Computed values

Q: What does PBEsol give for the (110) surface of FeNi5 [P4/mmm] (6.9 Å film)?
A: The magnetic moment per atom is 0.98 μB/atom.